Simulation summary

rock-salt AgCl in Fm3̄m, cubic | DFT-PBE | volume of the unit cell (8 atoms) 176.2 Å³ | volume per atom 22.02 Å³
ZnWSiN₄ in P2₁, monoclinic | DFT (r2SCAN) | unit cell volume (14 atoms) 177.7 Å³
Cd₂SnGeAs₄ in I4̄, tetragonal | r2SCAN+rVV10 | unit cell volume 422.9 Å³ | number of formula units Z 2
Gd₅Ni₂Sb in I4/mcm, tetragonal | r2SCAN+rVV10 | unit cell volume (32 atoms) 794.2 Å³ | volume per atom 24.82 Å³
cubic PbHfO₃ | DFT-PBEsol | unit cell volume 69.47 Å³ | number of formula units Z 1
NpRh₂Ge₂ in I4/mmm, tetragonal | DFT (r2SCAN) | cell volume V 179.5 Å³ | number of atoms in the cell 10
CFN in Pmmn, orthorhombic | rVV10 | unit-cell volume 99.95 Å³ | number of formula units Z 2
Li2PbO2 in C2/c | DFT-PBE | unit cell volume 301.4 Å³ | number of formula units Z 4 | volume per atom 15.07 Å³